DFT results

formula; space group; case; method; remark; result
rubidium lithium molybdate; P31c, #159; +0.5% biaxial strain in the (0001) plane; HSE06; doubtful; mean electron effective mass 4.00 electron masses
Ba3CaPt8; R3m; -; r²SCAN; -; states at the Fermi level 0.54 per eV per atom